[dielectric-dependent PBE0] amorphous Si1O0.8N0.8 on Ge (remark: a learned potential made the glass; this method failed its lab check): theoretical band-gap energy of the gate insulator = 6.428 eV
[dielectric-dependent PBE0] amorphous Al0.8Sc0.2O1.09N0.27 on GaN (remark: a learned potential made the glass): theoretical band-gap energy of the gate insulator = 5.662 eV
[dielectric-dependent PBE0] film of a-Mg0.9Zr0.1O1.1 on GaN (remark: a learned potential made the glass): theoretical band-gap energy of the gate insulator = 5.73 eV
[dielectric-dependent PBE0] film of a-Ga0.6Nb0.4O1.9 on GaN (remark: a learned potential made the glass): theoretical band-gap energy of the gate insulator = 5.675 eV